## Zr2Sn2PtS10 (P-3m1), at 1.5 GPa
r2SCAN+D3(BJ) results
lattice parameter a: 3.618 angstrom
lattice constant c: 27.85 angstrom
density: 4.922 g/cm^3
average nearest-neighbor distance ⟨dNN⟩: 2.520 angstrom
minimum first-shell coordination distance d_min of Sn: 2.553 angstrom
largest Sn–ligand distance in the first coordination shell: 2.554 angstrom

## CrI2 (C2/m, no. 12)
r2SCAN+U+rVV10 shifted to the HSE06 gap results
zero-frequency electronic refractive index: 2.16
electronic part of the relative permittivity (εel): 4.65
refractive index at a wavelength of 589 nm: 2.27
Δn (long-wavelength limit): 0.209
birefringence value (Δn) at λ = 589 nm: 0.246
direct absorption edge (α = 1 μm⁻¹): 2.56 eV